First-principles data

Compound	Symmetry	Case	Functional	Remark	Result
tetragonal barium bismuth fluoride (Ba8Bi5F)	I-4	-	r2SCAN+rVV10	-	mean atomic volume 41.1 Å^3/atom
rhombohedral yttrium chromium nitride (Y2CrN)	R-3m	-	DFT-HSE06	-	wavenumber of the lowest-lying optical phonon at the Brillouin zone centre (negative if imaginary) 68.72 1/cm
tetragonal intermetallic KMgBi	P4/nmm	-	r2SCAN + SOC	The undoped crystal's own electrons and holes change the coefficient by 10 μV/K or more up to 10¹⁸ per cm³ at 600 K and up to 10¹⁹ at 900 K, and the second set's often at heavier doping and lower temperature too. Those values, of which some even have their sign reversed, hang on the gap, and on giving electrons and holes the same relaxation time. r2SCAN usually makes a gap too narrow. HSE06 gives these bands a gap of 0.46 eV	intrinsic a-axis thermopower at 600 K -174 μV K⁻¹; intrinsic a-axis thermopower at 900 K -127 μV K⁻¹; thermopower S (undoped, c direction, 900 K) -345 μV K⁻¹
andradite garnet Ca3Fe2Si3O12	-	-	DFT-r2SCAN	-	Fe spin moment 3.99 μ_B
I4/mmm CaO2(001) covered by Pm-3m YB6(110)	-	-	r2SCAN+rVV10	this method failed a lab check: work of separation	ideal work of separation 4.78 J m⁻²
orthorhombic intermetallic Co2Pt	Cmcm	(001) facet	DFT-r2SCAN	-	E_vac − E_F 5.06 eV
orthorhombic yttrium tungsten nitride (YWN3)	Ama2	at T = 300 K	DFT-r2SCAN	-	median phonon group velocity (heat-carrying modes, κ_max direction) 2.7 km s⁻¹; median phonon scattering time for heat-carrying modes in the direction of best heat conduction 8.9 ps
monoclinic cadmium cobalt chloride (CdCoCl4)	C2/m	-	r2SCAN+U+rVV10	-	E_f -1.19 eV/atom
monoclinic C10H6N8	P2_1/c	-	r2SCAN + SOC	-	spin-splitting energy ΔE (VB) 0.00 meV; k-linear spin-splitting coefficient of the valence band 0.00 eV Å; spin-splitting energy ΔE (CB) 0.00 meV; spin-splitting parameter α of the conduction band 0.00 eV Å
BaSi6 on 4H-SiC(000-1)	-	-	r2SCAN with HSE06 band edges	this method failed its lab check	n-type barrier height 1.82 eV; p-type barrier height 1.32 eV
cubic cobalt tin antimonide (CoSnSb)	F-43m	-	DFT-r2SCAN	-	Im ε_inter at ħω = 0.5 eV 47; Im ε_inter at ħω = 0.75 eV 32; Im ε_inter at ħω = 1 eV 22; Im ε_inter at ħω = 1.25 eV 16; Im ε_inter at ħω = 1.5 eV 17; Im ε_inter at ħω = 2 eV 17
LaTiTaO6	Pna21	-	DFT-r2SCAN	-	E_above_hull 0.0 meV per atom; cohesive energy 7.21 eV/atom; density 6.80 g/cm³; formation energy with SOC -3.475 eV/atom